Within DFT (r2SCAN), Hf$_5$Sn$_2$ (Cmcm, #63) is found to have a width of the hyperbolic energy window of 0.00 eV, a C* value in CIELAB colour space of 3, a lightness index L* of 77, an a* of -1, a colour coordinate b* of 3 and a lowest of the three principal plasma energies of 1.49 eV.
Rb3Be2PaO6 (P-3m1) was studied in DFT (r2SCAN), where its energy above the convex hull equals 36 meV atom⁻¹, its cohesion energy equals 5.48 eV per atom, its mass density equals 4.84 g/cm^3 and its ΔE$_f$ with SOC equals -2.716 eV per atom.
RbCoInCl6 (C2) was studied in r2SCAN+U+rVV10, where its site-resolved magnetic moment (Co) equals 2.68 Bohr magnetons.
Sr4TlSn3 (Pmm2) was studied in DFT (r2SCAN), where its calculated VBM–CBM gap equals 0.00 eV.
Within hybrid DFT (HSE06), SrVO3 (P21/m) is found to have a high-frequency dielectric constant ε$_∞$ of 3.54, a refractive index n of 1.88, a birefringence δ of 0.242, a normal-incidence reflectance below the band gap of 0.094 and an α$_{el}$ of 8.29 Å³ per formula unit.
Within hybrid DFT (HSE06), Li$_2$YInS$_4$ (P2/m, #10) is found to have a calculated minimum direct band gap of 2.53 eV and a calculated band-gap energy (incl. SOC) of 2.28 eV.
Within r2SCAN+rVV10, a-B$_{25.4}$Mg$_{22.5}$O$_{35.5}$N$_{16.7}$ (remark: a learned potential made the glass) is found to have a ⟨Z*⟩ of B of 1.94 e, a ⟨Z*⟩ of Mg of 2.03 e, a ⟨Z*⟩ of N of -1.99 e and a ⟨Z*⟩ of O of -1.74 e.
CrNi$_2$Pd$_6$ (Fmmm, #69) was studied in DFT (r2SCAN), where its DOS at E$_F$ equals 0.92 per eV per atom.